Computed values

Q: What does r2SCAN give for Bi$_4$V$_2$O$_{11}$ (bismuth vanadium oxide) [P2$_1$/c, No. 14]?
A: The self-trapped electron level depth is 1.25 eV and the electron self-trapping energy is 0.47 eV.